Calculated properties

Within r2SCAN meta-GGA, Ta2NbRu3 (Pmma, No. 51) is found to have an elastic constant C11 of 389 GPa, an elastic constant C12 of 164 GPa, an elastic constant C13 of 226 GPa, an elastic constant C22 of 431 GPa, an elastic constant C23 of 191 GPa and an elastic constant C33 of 381 GPa.